Simulation summary

compound, symmetry, method, result, measured
LaRuGe2, Pnma, DFT (r2SCAN), E_hull 39 meV atom⁻¹; cohesive energy 5.21 eV atom⁻¹; DOS at E_F 0.48 per eV per atom; bare electronic specific heat coefficient γ 4.52 mJ/(mol K²); crystallographic density D_x 7.78 g/cm³, -
AuCr2S4, Fd-3m, DFT (r2SCAN), E_hull 58 meV atom⁻¹; cohesive energy 3.92 eV atom⁻¹; DOS at E_F 0.36 per eV per atom; bare electronic specific heat coefficient γ 6.02 mJ/(mol K²); crystallographic density D_x 5.54 g/cm³; formation enthalpy with spin-orbit coupling -0.749 eV atom⁻¹, -
tetragonal Ti₈MnPd₃, "P4/mmm, No. 123", DFT (r2SCAN), E_hull 23 meV atom⁻¹; cohesive energy 4.76 eV atom⁻¹; DOS at E_F 0.81 per eV per atom; bare electronic specific heat coefficient γ 23.0 mJ/(mol K²); crystallographic density D_x 6.64 g/cm³, -
tetragonal TaCoAu₂, "P4mm, No. 99", DFT (r2SCAN), E_hull 89 meV atom⁻¹; cohesive energy 4.90 eV atom⁻¹; DOS at E_F 0.59 per eV per atom; bare electronic specific heat coefficient γ 5.56 mJ/(mol K²); crystallographic density D_x 16.45 g/cm³; formation enthalpy with spin-orbit coupling -0.034 eV atom⁻¹, -
tetragonal FeSb₂, "I4/mcm, No. 140", DFT (r2SCAN), E_hull 247 meV atom⁻¹; cohesive energy 3.00 eV atom⁻¹; DOS at E_F 0.45 per eV per atom; bare electronic specific heat coefficient γ 3.15 mJ/(mol K²); crystallographic density D_x 8.07 g/cm³; formation enthalpy with spin-orbit coupling 0.251 eV atom⁻¹, "FeSb2 (Pnnm): formation enthalpy = -15.1 kJ/mol (298 K); FeSb2 (loellingite, Pnnm): density = 8.154 g/cm³ (298 K)"
tetragonal Sc₄Ge₂O, "I4/mmm, No. 139", DFT (r2SCAN), E_hull 99 meV atom⁻¹; cohesive energy 5.34 eV atom⁻¹; DOS at E_F 0.40 per eV per atom; bare electronic specific heat coefficient γ 6.65 mJ/(mol K²); crystallographic density D_x 4.46 g/cm³, -
tetragonal ZrFe₄Zn₈, "I4/mmm, No. 139", DFT (r2SCAN), E_hull 97 meV atom⁻¹; cohesive energy 2.82 eV atom⁻¹; DOS at E_F 0.61 per eV per atom; bare electronic specific heat coefficient γ 18.6 mJ/(mol K²); crystallographic density D_x 7.59 g/cm³, -
monoclinic Cu₆Zn₂Ga, "C2/m, No. 12", DFT (r2SCAN), E_hull 29 meV atom⁻¹; cohesive energy 3.31 eV atom⁻¹; DOS at E_F 0.26 per eV per atom; bare electronic specific heat coefficient γ 5.58 mJ/(mol K²); crystallographic density D_x 8.77 g/cm³, -
InBi, I4/m, r²SCAN+rVV10, E_hull 71 meV atom⁻¹; cohesive energy 2.57 eV atom⁻¹; DOS at E_F 0.52 per eV per atom; bare electronic specific heat coefficient γ 2.44 mJ/(mol K²); crystallographic density D_x 9.06 g/cm³; formation enthalpy with spin-orbit coupling 0.034 eV atom⁻¹, -
tetragonal ordered SrIn₂.₅Ga₁.₅, "P4̄m2, No. 115", DFT (r2SCAN), E_hull 24 meV atom⁻¹; cohesive energy 2.82 eV atom⁻¹; DOS at E_F 0.21 per eV per atom; bare electronic specific heat coefficient γ 2.45 mJ/(mol K²); crystallographic density D_x 6.12 g/cm³, -
orthorhombic LaFe₆Ga₆, "Immm, No. 71", DFT (r2SCAN), E_hull 77 meV atom⁻¹; cohesive energy 3.98 eV atom⁻¹; DOS at E_F 0.61 per eV per atom; bare electronic specific heat coefficient γ 18.7 mJ/(mol K²); crystallographic density D_x 7.68 g/cm³, -
monoclinic V₄W₄Mo₃, "C2/m, No. 12", DFT (r2SCAN), E_hull 12 meV atom⁻¹; cohesive energy 6.23 eV atom⁻¹; DOS at E_F 0.52 per eV per atom; bare electronic specific heat coefficient γ 13.6 mJ/(mol K²); crystallographic density D_x 12.47 g/cm³; formation enthalpy with spin-orbit coupling -0.094 eV atom⁻¹, -